First-principles data

monoclinic AlGa3As3Sb (Cm) was studied in MACE-MPA-0 (machine-learned potential), where its volume of the conventional unit cell equals 803.7 Å³ and its number of atoms in the cell equals 32. Within r2SCAN, tetragonal Ta2MnB2 (P4/mbm) is found to have a conventional cell volume of 111.9 Å³ and a number of formula units Z of 2. tetragonal LiZn2AlO4 (I-42m) was studied in PBEsol, where its volume of the conventional unit cell equals 174.3 Å³ and its number of atoms in the cell equals 16. orthorhombic Sr3SnTe4 (Pmm2) was studied in r2SCAN, where its volume of the conventional unit cell (8 atoms) equals 295.4 Å³. Within PBEsol, Ni2NCl (P-4m2) is found to have a unit-cell volume (Z = 1) of 49.57 Å³. tetragonal NbPt (P4/mmm) was studied in MS2, where its unit cell volume (Z = 1) equals 31.73 Å³. Within r²SCAN+D3, triclinic LiSrAl3N4 (P-1) is found to have a unit cell volume of 407.5 Å³, a number of atoms in the cell of 36 and a volume per atom of 11.32 Å³. Within PBE, AgCuAu2Sn2 (Immm) is found to have a cell volume V of 238.5 Å³ and a number of atoms in the cell of 12. trigonal CdHgSeTe (P3m1) was studied in PBE, where its cell volume V equals 132.8 Å³ and its number of formula units Z equals 1. Within r2SCAN, Sc5Th2Zr3C4N6 (Cm) is found to have a cell volume V (Z = 2) of 540.8 Å³. orthorhombic K4ZrCO6 (Imm2) was studied in r2SCAN, where its unit-cell volume (Z = 2) equals 425.0 Å³. rhombohedral YNiAl4Ge2 (R-3m) was studied in PBEsol, where its unit cell volume (hexagonal axes) equals 436.6 Å³ and its number of atoms in the cell equals 24. Within PET-MAD-S 1.6 (machine-learned potential), monoclinic RaBi2O6 (C2/m) is found to have a cell volume of 320.0 Å³ and a number of formula units Z of 2. Y3AgGa2 (P4/mmm) was studied in PET-OMat-S (machine-learned potential), where its unit cell volume equals 139.8 Å³ and its number of formula units Z equals 1. Within PBEsol, Y2GaAl (P4/mmm) is found to have a conventional cell volume of 89.10 Å³ and a number of atoms in the cell of 4. Within r2SCAN, VMnIrNi (Pmmm) (remark: doubtful) is found to have a unit cell volume of 51.10 Å³ and a number of atoms in the cell of 4.